Calculated properties

La15AgCu16O48 (R32) by r²SCAN+U -> unit cell volume (hexagonal axes, 240 atoms) 2758 Å³
RbHf2NbN4 (P63mc, no. 186) by r2SCAN -> unit cell volume (Z = 2) 212.8 Å³
ZrTiSi2 (Pmc21, no. 26) by PBEsol -> cell volume V 128.2 Å³, number of formula units Z 2, volume per atom 16.02 Å³
InGaS2 (P-6m2) by PBEsol+D3(BJ) -> unit cell volume (8 atoms) 180.1 Å³